DFT results

r2SCAN+rVV10 predicts that the (201) surface of KAgSe2 (space group P4/mbm) has a surface formation energy of 0.36 J/m^2.

DFT (r2SCAN) gives Ti2RuAl3 (space group P63/mmc) an unscreened Drude plasma frequency ħω_p of 2.69 eV, a smallest eigenvalue of the unscreened plasma frequency tensor of 1.87 eV, a lowest bulk plasmon energy of 18.23 eV, a −ε′/ε″ (633 nm) of 0.22, an opaque-surface solar absorptance α_sol of 42 % and a T_vis of a 10 nm film of 23 %.

AMSET without the carriers' screening of phonons (r2SCAN's bands fitted to HSE06's, with spin-orbit coupling) gives SnPbCa2Te4 (space group R-3m) (temperature: 900, bands: hse06, carriers: holes, doping: 19) a p-type carrier mobility at 900 K computed with AMSET of 9 cm2/V·s, a hole mobility μh at 900 K along the second-highest-mobility axis (AMSET) of 10 cm2/V·s, a relative contribution of polar optical phonons to hole scattering in the pure crystal at 900 K of 99 %, a Fröhlich scattering rate for holes in the pristine material at 900 K of 361.8 per ps, a hole mobility at p = 10¹⁹ cm⁻³ and 900 K (AMSET) of 8 cm2/V·s and a hole conductivity σp from AMSET (10¹⁹ holes/cm³, 900 K) of 13 S/cm.

DFT (r2SCAN) gives the (010) surface plane of ReCa3N3 (space group Cmcm) a surface formation energy of 0.78 J/m^2.

r2SCAN+SOC gives Np3Tl2RbO12 (space group R-3m) a valence-band spin-splitting energy of 0.00 meV, a valence-band spin-splitting coefficient α of 0.00 eV Å, a magnitude of the conduction-band spin splitting of 0.00 meV and a conduction band spin splitting parameter αc of 0.00 eV Å.

DFT (r2SCAN) predicts that Pd3MnSb (space group P4/mmm) has a Drude plasma energy ħΩ_p of 3.55 eV, a root mean square (RMS) electron velocity on the Fermi surface of 3.45 ×10⁵ m/s, a λ × ρ0 of 16.8 ×10⁻¹⁶ Ω m², an ωp,min of 3.30 eV, a maximum Drude plasma frequency of 3.99 eV and a product of bulk resistivity and mean free path (ρ0λ) along the optimal axis of 14.1 ×10⁻¹⁶ Ω m².

GFN1-xTB (tight binding) gives B6NP4As (space group P3m1) a volume per atom of 11.2 Å^3/atom.

DFT-PBEsol predicts that BiCaAsO6 (space group P312) (biaxially strained by -0.5% in the (11-20) plane) has a softest optical mode frequency at q = 0 (negative if unstable) of 101.5 cm-1, an average high-frequency dielectric constant of 4.375 and a n_avg (long-wavelength limit, mean over directions) of 2.092.

DFT (r2SCAN) predicts that ZnPdRhZr (space group F-43m) has an abs. cross section per particle volume (small sphere in water, 400–700 nm) of 14 μm²/μm³ and an abs. cross section per particle volume (small sphere in water, 700–1350 nm) of 7.9 μm²/μm³.

DFT (r2SCAN) predicts that Ru3CrSi4 (space group R3) has a theoretical VBM–CBM gap of 0.00 eV.

DFT (r2SCAN) predicts that PtP2 (space group Pnnm) (at 600 K) has a lattice heat conductivity of 35 W/mK, a κ_lat without phonon-isotope scattering of 35 W/mK, a polycrystalline lattice thermal conductivity (100 nm grain size) of 16 W/mK, a phononic thermal diffusivity of 14 mm²/s, a constant-volume volumetric heat capacity ρc_v of 2.45 MJ/(m³ K) and an anharmonic phonon linewidth as a percentage of phonon frequency (weighted by heat capacity) of 0.44.

DFT-PBE gives Co5BeMg2B2 (space group P4/mbm) a volume per atom of 10.1 Å^3/atom.

r2SCAN+rVV10 gives Si2Sb3 (space group C2/c) a ΔEf of 0.05 eV/atom.

PET-OMat-S (machine-learned potential) predicts that IrCs2F5 (space group P4/mmm) has a volume per atom of 23.2 Å^3/atom.

DFT (r2SCAN) gives Au2LaGe2 (space group I4/mmm) a wavelength of the reflectance dip of 740 nm and a reflectance at the dip of 50 %.

DFT (r2SCAN) predicts that VGe2 (space group P6222) has a volume per atom of 14.4 Å^3/atom.

SevenNet-0 (machine-learned potential) gives Sn2YLaSb2O12 (space group P31m) a VRH shear modulus G of 46.04 GPa, a Young's modulus (Voigt–Reuss–Hill average) of 121.3 GPa, a max. Γ phonon freq. (computed cell) of 630.9 cm-1, a mixing enthalpy with respect to P-31m LaSnSbO6 and P-31m YSnSbO6 of -0.927 meV/atom, a νH of 0.317 and a polycrystalline longitudinal sound velocity of 5.453 km/s.

r2SCAN+SOC gives holes in TlSb4F13 (space group I-4) (remark: The holes are so heavy that they may hop rather than move in bands, which the calculation assumes) a S (300 K, doping 1e+18 cm⁻³) of 715 uV/K, a S (300 K, doping 1e+19 cm⁻³) of 517 uV/K, a S (300 K, doping 1e+20 cm⁻³) of 320 uV/K and a S (300 K, doping 1e+21 cm⁻³) of 127 uV/K.

DFT (r2SCAN) gives Rh2Mg4Ca (space group P42/mnm) a spectral width of the indefinite-permittivity range of 0.00 eV and an average interband ε₂ between 800 and 2500 nm of 33.

sX-LDA predicts that VBaNaF6 (space group P312) (biaxially strained by +1% in the (0001) plane) has a magnetic moment per atom of 0.22 μ_B/atom.

r2SCAN+SOC predicts that C17H18O3 (space group P-1) has a valence-band spin-splitting energy of 0.00 meV, a valence-band spin-splitting coefficient α of 0.00 eV Å, a magnitude of the conduction-band spin splitting of 0.00 meV and a conduction band spin splitting parameter αc of 0.00 eV Å.

DFT-PBEsol predicts that CuGa3As2Se2 (space group P-4m2) (at 4.5 GPa) has a theoretical VBM–CBM gap of 0.18 eV.

DFT (r2SCAN) predicts that ScNi5 (space group P6/mmm) has a reflectivity for light of wavelength 450 nm of 58 %, a reflectivity for light of wavelength 550 nm of 61 %, a reflectivity for light of wavelength 633 nm of 62 % and a reflectivity for light of wavelength 650 nm of 62 %.

r2SCAN with HSE06 band edges gives Sm incorporated on the Sr sublattice (Sm_Sr) in Al4SrO7 (space group C2/c) (remark: further charges may be stable) a 0–0 transition energy for hole capture starting from charge state 0 of 4.99 eV, a Franck–Condon shift for hole capture at charge 0 of 0.92 eV, an average vibrational quantum for hole capture by a center of charge 0 of 65 meV, a lower-bound Huang-Rhys factor for capture of a hole by the defect with charge 0 of 14.1, a classical activation energy for non-radiative capture of a hole by the defect with charge 0 of 4.46 eV and a PL peak position for radiative hole capture by the 0 charge state of 4.06 eV.

DFT-PBEsol predicts that the (0001) surface plane of CaO (space group P63/mmc) (film 9.5 angstroms in thickness) has a surface formation energy of 0.65 J/m^2. Experimentally, CaO (Fm-3m) has a mean surface energy of 1.31 J/m² (296 K, total surface energy, heat of solution).

r2SCAN+rVV10 with HSE06 band edges gives the Bi(0001)/CaS(100) interface (remark: this method failed a lab check: a barrier's change between two metals on one substrate) an electron barrier height of 1.97 eV and a hole barrier height of 1.43 eV.

DFT (r2SCAN) predicts that Mn4Sc4Si7 (space group I4/mmm) has a G-modulus of 87 GPa.

DFT (r2SCAN) gives the (110) surface plane of L12 Pd3Sc (top layer a half layer of Pd, then ScPd) a surface formation energy of 1.79 J/m^2.

DFT (r2SCAN) predicts that AuCuV2 (space group P4mm) has a spin polarisation at the Fermi level of 7 %.

HSE03 gives the (100) surface plane of FeMnBaAs2 (space group I-4m2) (film 7.9 angstroms in thickness) a DOS near EF (about ±0.2 eV) of 0.277 states/eV per atom and a maximum local spin moment of 4.220 Bohr magnetons.

r2SCAN+D3(BJ)-ATM gives SrAgSCl (space group P4/nmm) (+1.2% uniaxial strain along [001]) a softest optical mode frequency at q = 0 (negative if unstable) of 43.42 cm-1, an average high-frequency dielectric constant of 5.090 and a n_avg (long-wavelength limit, mean over directions) of 2.256.

hybrid DFT (HSE06) predicts that AlZn3 (space group P4/mmm) has a DOS near EF (about ±0.2 eV) of 0.267 states/eV per atom.